r²SCAN predicts that hexagonal niobium vanadium nitride (Nb2VN3) (P63/mmc) has a density of 7.54 g cm⁻³, a decomposition energy ΔEd (compound minus competing phases) of 41 meV/atom, an energy of cohesion of 6.62 eV per atom and a density of states at the Fermi level of 0.07 per eV per atom. r²SCAN+rVV10 predicts that amorphous silicon zirconium oxynitride (Si0.95Zr0.05O0.068N1.288) (remark: a learned potential made the glass) has a density of 3.190 g cm⁻³, a Young modulus of 237 GPa, a mean coordination of the cations of 4.09, a mean bond length ⟨d⟩ of 1.766 angstrom and a ΔE_form of -1.18 eV per atom. r²SCAN gives monoclinic rubidium cerium oxide (Rb2CeO3) (C2/m) a density of 5.18 g cm⁻³, a decomposition energy ΔEd (compound minus competing phases) of -80 meV/atom and an energy of cohesion of 4.90 eV per atom. In the lab, Rb2CeO3 (high-temperature, α-NaFeO2 type, R-3m) shows a density of 4.94 g/cm³ (powder). r²SCAN+rVV10 gives hexagonal potassium gold phosphide (K5AuP2) (P63/mmc) (remark: elastically unstable) a density of 2.98 g cm⁻³.